Calculated properties

[r2SCAN+U+rVV10 shifted to the HSE06 gap] AgMn5Br12 (C2/m): refractive index in the long-wavelength limit = 2.51, high-frequency dielectric constant = 6.29, optical constant n at 589 nm = 1.82, long-wavelength birefringence = 0.735, 589 nm birefringence = 0.282, direct absorption onset at α = 1 μm⁻¹ = 0.81 eV
[the RPA on a reaction (on r2SCAN's orbitals)] ZnPdF6 (#148), reaction: release_F2: energy required to liberate one F2 molecule at the RPA level = 2.40 eV per molecule